{"formula": "Sr6CaBi2F10 (strontium calcium bismuth fluoride)", "sg": "Cmmm", "xc": "r²SCAN", "unit cell volume (76 atoms) [Å³]": 1495}
{"formula": "Ru7Si4 (ruthenium silicide)", "sg": "P-6m2", "xc": "PW91", "unit cell volume (11 atoms) [Å³]": 158.4}
{"formula": "chalcopyrite silver indium ditelluride", "xc": "HSE06", "unit-cell volume (Z = 4) [Å³]": 547.0}
{"formula": "intermetallic SrCaAgBi", "sg": "F-43m", "xc": "SCAN", "volume of the conventional unit cell (16 atoms) [Å³]": 474.1}
{"formula": "RuNiCu4Al6", "sg": "P2/m", "xc": "PBEsol", "cell volume V (Z = 1) [Å³]": 162.3, "volume per atom [Å³]": 13.52}
{"formula": "Cs2Nb3Cl9", "sg": "C2/m", "xc": "r²SCAN+rVV10", "unit-cell volume [Å³]": 1553, "number of atoms in the cell": 56}
{"formula": "zircon-type lutetium orthophosphate", "sg": "I41/amd", "xc": "PBE0", "unit cell volume [Å³]": 277.2, "number of formula units Z": 4}
{"formula": "ordered Ru2Ge0.5Si0.5", "sg": "Pmn21", "xc": "MACE-MPA-0 (machine-learned potential)", "unit cell volume (12 atoms) [Å³]": 163.4, "volume per atom [Å³]": 13.61}
{"formula": "LiNiMn2F7 (lithium nickel manganese fluoride)", "sg": "P-1", "xc": "r²SCAN+U", "unit cell volume (22 atoms) [Å³]": 255.9}
{"formula": "Ga3N2As", "sg": "P63mc", "xc": "PBEsol", "unit cell volume [Å³]": 175.6, "number of atoms in the cell": 12, "volume per atom [Å³]": 14.63}
{"formula": "Sc2Nb2Fe2SiGe3", "sg": "Cm", "xc": "r²SCAN+rVV10", "cell volume V (20 atoms) [Å³]": 313.6}
{"formula": "Zn2InAsTe2", "sg": "P3m1", "xc": "r²SCAN", "volume of the conventional unit cell (6 atoms) [Å³]": 171.5}